According to BEEF-vdW, a calcium atom occupying an iron lattice site (Ca(Fe)) in alpha-iron disilicide (1-in-8 replacement) (remark: doubtful) has an energy of substitution of 5.30 eV.

At the r²SCAN+U level, NiBO3 (R-3c) shows a 400–700 nm absorption cross section per volume of a sphere in water in the small-particle limit of 25 μm²/μm³ and a 700–1350 nm absorption cross section per volume of a sphere in water in the small-particle limit of 21 μm²/μm³.